Computed values

We ran DFT (r2SCAN) on In5Ba (space group Cmmm) and found that its field gradient Vzz (Ba) is -2.12 ×10²¹ V/m², its field gradient's asymmetry (Ba) is 0.70, its quadrupole coupling size (Ba) is 12.1 MHz and its highest NQR line (Ba) is 6.53 MHz.

When Mn2(HPO3)F2 (space group Pnma) is calculated with r²SCAN+U, the rms displacement at 298 K (Mn, a) is 0.086 Å, the rms displacement at 298 K (Mn, b) is 0.091 Å, the rms displacement at 298 K (Mn, c) is 0.092 Å, the rms displacement at 298 K (H, a) is 0.171 Å, the rms displacement at 298 K (H, b) is 0.169 Å and the rms displacement at 298 K (H, c) is 0.136 Å.

When PdPt2Ni8Mn (space group Amm2) is calculated with hybrid DFT (HSE06), the density of states within about 0.4 eV of the Fermi level is 0.306 states/eV per atom, the spin polarisation near the Fermi level is -34.66 % and the largest spin moment on one atom is 4.155 μB.

When PtAu4Ag (space group Cmc21) is calculated with EAM (force field), the lowest optical phonon at the zone centre (negative if imaginary) is 31.97 cm⁻¹.

We ran hybrid DFT (HSE06) on SnInAgSe4 (space group Imma) and found that its calculated least direct gap is 0.83 eV, its calculated band gap with spin-orbit coupling is 0.62 eV and its calculated least direct gap with spin-orbit coupling is 0.72 eV. In experiments on SnInAgSe4 (tetragonal), the band gap is 0.94 eV.

When Au4PdCa5 (space group P4/mmm) is calculated with DFT (r2SCAN), the states at the Fermi level is 0.55 per eV per atom.

We ran DFT (r2SCAN) on SnIn5Sb2AsTe (space group P1) ((001) in-plane biaxial strain of +1%) and found that its longest distance from Sb to its first shell of neighbours is 2.876 Å and its strain normal to the (001) plane is -0.920 %.

We ran DFT (r2SCAN) on OsHfBa2O6 (space group Fm-3m) and found that its formation energy is -2.8 eV per atom.

We ran DFT (r2SCAN) on PtZrSc2O (space group P4/mmm) and found that its field gradient Vzz (Sc) is 1.43 ×10²¹ V/m², its field gradient's asymmetry (Sc) is 0.49, its quadrupole coupling size (Sc) is 7.60 MHz, its highest NQR line (Sc) is 1.59 MHz, its field gradient Vzz (Zr) is -0.16 ×10²¹ V/m² and its field gradient's asymmetry (Zr) is 0.00.

We ran PET-OMat-S (machine-learned potential) on SnCdCuAgSe2S2 (space group P1) and found that its volume is 25 Å³ per atom.

When Tl2Hg2PdCl8 (space group C2/m) is calculated with r²SCAN+rVV10, the mean Bader basin volume (Tl) is 29.2 Å³, the mean Bader basin volume (Hg) is 22.2 Å³, the mean Bader basin volume (Pd) is 17.8 Å³ and the mean Bader basin volume (Cl) is 27.3 Å³.

We ran DFT (r2SCAN) on EuPS3 (space group P2_1/c) and found that its mean Bader basin volume (Eu) is 20.3 Å³, its mean Bader basin volume (P) is 10.8 Å³ and its mean Bader basin volume (S) is 28.6 Å³.

We ran DFT (r2SCAN) on lanthanum gallium silicate (space group P3) and found that its largest Pockels coefficient is 7.80 pm/V, its largest n3r is 55.6 pm/V and its largest n3r over the permittivity along the field is 2.02 pm/V.

When Bi2Zr6Te (space group Amm2) is calculated with DFT (r2SCAN), the states at the Fermi level is 0.74 per eV per atom.

We ran RPBE on the (10-14) surface of Fe2Co3Ga (space group P-3m1) and found that its adsorption energy of H by RPBE is -0.60 eV.

We ran DFT (r2SCAN) on Ir2AgS4 (space group Fd-3m) and found that its bulk modulus is 115 GPa.